DFT results

| formula | symmetry | system | method | remark | result |
|---|---|---|---|---|---|
| Sr₃Ti₂O₆ | Immm | - | r2SCAN+U | - | relative change in magnetic moment per unit volumetric strain, (dM/M)/(dV/V) 0.34; K 123 GPa |
| D022 VNi3 | I4/mmm | +1.6% uniaxial strain along [001], other dimensions held | CHGNet 0.3.0 (machine-learned potential) | without LO-TO splitting | top zone-centre optical mode 186 1/cm |
| ZrSi2-type HfSi₂ | - | P = 8 GPa | DFT (r2SCAN) | - | longest center-to-vertex distance in the Hf coordination polyhedron 2.888 Å; relative volume variation -5.316 % |
| tetragonal Ca₃BN₃(110) with a cubic SrO(100) overlayer | - | - | r2SCAN+rVV10 | - | ideal work of separation (W_sep) 0.941 J/m^2; shortest distance across the interface 2.52 Å; interface dipole -0.953 eV |
| Hf₂Ti₂C₃ | C2/m | (100) slab, a half layer of C termination above Hf | DFT (r2SCAN) | - | isotropic surface stress f (tensile positive) 0.1 N/m |
| MnCo₄InGa₂ | Pmmm | - | DFT (LDA) | doubtful: it includes the strain energy of another functional's geometry | formation energy from the elements -0.09 eV per atom |
| Ti₂VC₃ | Immm | - | DFT (r2SCAN) | - | closest V–C contact distance 2.11 Å; closest Ti–C contact distance 2.13 Å |
| Na₂PdSe₂ | Immm | - | DFT (r2SCAN) | - | E_above_hull 14 meV atom⁻¹; cohesive energy Ec 3.20 eV per atom; crystal density 4.63 g/cm³ |